DFT results

## FeAl$_3$ (P4$_2$/mnm), (212) surface, nonmagnetic calculation
r2SCAN+rVV10 results
remark: may be polar
surface formation energy: 2.1 J m⁻²

## Gd$_3$Pd$_7$P$_4$ (C2/m)
r²SCAN results
Gd 5d partial density of states at the Fermi level per eV per Gd atom: 0.39
Gd 4f partial density of states at the Fermi level per eV per Gd atom: 0.045
Pd 4d partial density of states at the Fermi level per eV per Pd atom: 0.47
P 3p partial density of states at the Fermi level per eV per P atom: 0.61

## LaIrGe (I4$_1$md)
GGA-PBEsol results
atomic volume: 22 Å³/atom

## Sr$_2$CdO$_3$ (I4/mmm), under 16 GPa pressure
r²SCAN results
lowest Γ-point phonon frequency excluding acoustic modes (imaginary reported as negative): 96.72 cm-1
⟨ε$_∞$⟩: 4.188
n$_∞$ (orientational average): 2.046
linear birefringence (e-ray index minus o-ray index): 0.003

## CaMgSe$_2$ (P4/mmm)
r²SCAN results
density of states effective mass for electrons: 0.30 m₀
N$_c$ at room temperature: 4.2e+18 per cm³
gap to the next-higher conduction band: 1.12 eV
hole eff. mass: 0.86 m₀
valence band DOS mass: 1.5 m₀
300 K effective density of valence-band states N$_V$: 4.4e+19 per cm³

## PtAuTe$_4$ (C2/m), (40-1) surface
r2SCAN+rVV10 results
surface formation energy: 0.5 J m⁻²

## YTiTaO$_6$ (P2$_1$/c)
r2SCAN shifted to the HSE06 gap results
refractive index at 589 nm at 24° to the c axis: 2.11
index of refraction at 24° to the a-axis for a wavelength of 589 nm: 2.15
real part of the refractive index for E ∥ b at 589 nm: 2.22

## TbOsB2 (Pnma)
r²SCAN results
ΔE$_f$: -0.6 eV atom⁻¹